hexagonal SnKAs (P6_3mc)
functional: r2SCAN+rVV10 and r2SCAN
remark: signs depend on the cell's orientation
d15 coefficient: -9.3 pC/N
d31 coefficient: -2.0 pC/N
d33 coefficient: -0.3 pC/N

trigonal Mo6TlO17 (P-3m1)
functional: r2SCAN
smallest principal plasma frequency ħω_p: 0.02 eV
second-highest principal plasma energy divided by the highest: 1
flat-surface solar absorptance: 65 %
visible light transmittance of a film 200 nm thick: 54 %
localised surface plasmon Q factor (−ε1/ε2) for 555 nm light: 0.00
spectral reflectance at 555 nm: 2 %